{"compound": "YbGa2", "space_group": "P6/mmm", "method": "r2SCAN", "shear modulus [GPa]": 38.3, "Young's modulus [GPa]": 93.1, "Poisson ratio": 0.22, "density [g/cm³]": 8.47, "hydrostatic bulk modulus [GPa]": 41.7, "universal anisotropy index": 4.5}
{"compound": "cubic Mn₂Rh₆B", "space_group": "Fm3̄m, cubic", "method": "r2SCAN", "shear modulus [GPa]": 94.1, "Young's modulus [GPa]": 246, "Poisson ratio": 0.31, "density [g/cm³]": 10.2, "hydrostatic bulk modulus [GPa]": 215, "universal anisotropy index": 0.06}
{"compound": "Y4Ni2SnGe4", "space_group": "C2/m", "method": "r2SCAN", "shear modulus [GPa]": 52.1, "Young's modulus [GPa]": 132, "Poisson ratio": 0.26, "density [g/cm³]": 6.68, "hydrostatic bulk modulus [GPa]": 92.4, "universal anisotropy index": 0.22}
{"compound": "hexagonal Ta₄AlC₂S", "space_group": "P6̄m2, hexagonal", "method": "r2SCAN", "shear modulus [GPa]": 122, "Young's modulus [GPa]": 306, "Poisson ratio": 0.25, "density [g/cm³]": 12, "hydrostatic bulk modulus [GPa]": 206, "universal anisotropy index": 0.35}
{"compound": "beta-silicon nitride", "measured": "shear modulus 126 GPa (β, ceramic, isotropic polycrystal), Young's modulus 320 GPa (ceramic, 298 K, hot-pressed, density 3.12 g/cm3)", "method": "r2SCAN", "shear modulus [GPa]": 131, "Young's modulus [GPa]": 336}
{"compound": "monoclinic MgZn₂Se₃", "space_group": "Cc, monoclinic", "method": "r2SCAN+rVV10", "shear modulus [GPa]": 24, "Young's modulus [GPa]": 64}
{"compound": "GeOSe", "space_group": "P21/c", "method": "r2SCAN+rVV10", "shear modulus [GPa]": 13.7, "Young's modulus [GPa]": 33.6, "Poisson ratio": 0.22, "density [g/cm³]": 4.27, "hydrostatic bulk modulus [GPa]": 14.9, "universal anisotropy index": 2.8}
{"compound": "orthorhombic PtAg₃", "space_group": "Pmmm, orthorhombic", "method": "r2SCAN", "shear modulus [GPa]": 37, "Young's modulus [GPa]": 102}
{"compound": "tetragonal BaLaMg₂Ru", "space_group": "P4/mmm, tetragonal", "method": "r2SCAN", "shear modulus [GPa]": 21.9, "Young's modulus [GPa]": 55.3, "Poisson ratio": 0.27, "density [g/cm³]": 4.70, "hydrostatic bulk modulus [GPa]": 37.0, "universal anisotropy index": 1.7}
{"compound": "tetragonal Ta₂Mo", "space_group": "I4/mmm, tetragonal", "method": "r2SCAN", "shear modulus [GPa]": 57.7, "Young's modulus [GPa]": 159, "Poisson ratio": 0.38, "density [g/cm³]": 14.8, "hydrostatic bulk modulus [GPa]": 223, "universal anisotropy index": 0.97}
{"compound": "BaZnOTe", "space_group": "R3m", "method": "r2SCAN", "shear modulus [GPa]": 23, "Young's modulus [GPa]": 60}
{"compound": "orthorhombic Ag₅PS₄Cl₂", "space_group": "Amm2, orthorhombic", "method": "r2SCAN", "shear modulus [GPa]": 9.3, "Young's modulus [GPa]": 26.2, "Poisson ratio": 0.41, "density [g/cm³]": 4.94, "hydrostatic bulk modulus [GPa]": 48.3, "universal anisotropy index": 2.1}
{"compound": "tetragonal tungsten oxytetrachloride", "space_group": "I4, tetragonal", "measured": "density 3.95 g/cm³ (tetragonal)", "method": "r2SCAN+rVV10", "shear modulus [GPa]": 11.1, "Young's modulus [GPa]": 27.0, "Poisson ratio": 0.22, "density [g/cm³]": 4.09, "hydrostatic bulk modulus [GPa]": 13.7, "universal anisotropy index": 2.6}
{"compound": "tetragonal Y₃Rh₅B₂", "space_group": "P4/mbm, tetragonal", "method": "r2SCAN", "shear modulus [GPa]": 69.6, "Young's modulus [GPa]": 182, "Poisson ratio": 0.31, "density [g/cm³]": 8.56, "hydrostatic bulk modulus [GPa]": 155, "universal anisotropy index": 0.03}
{"compound": "hexagonal MgAg₄In₂", "space_group": "P6₃/mmc, hexagonal", "method": "r2SCAN", "shear modulus [GPa]": 19.2, "Poisson ratio": 0.38, "density [g/cm³]": 8.31, "hydrostatic bulk modulus [GPa]": 74.4, "bulk over shear modulus": 3.88}
{"compound": "tetragonal Pb₂ThO₄", "space_group": "I4/mmm, tetragonal", "method": "r2SCAN+U", "shear modulus [GPa]": 28, "Young's modulus [GPa]": 69}